{"compound": "Au3Na2KSbAs", "space_group": "R3m, #160", "method": "PET-OMat-S+D3(BJ) (machine-learned potential)", "volume of the conventional unit cell (hexagonal axes, Z = 3) [Å³]": 581.3, "volume per atom [Å³]": 24.22}
{"compound": "Sr2PbO3", "space_group": "C2", "method": "r²SCAN+rVV10", "volume of the conventional unit cell [Å³]": 417.1, "number of formula units Z": 4}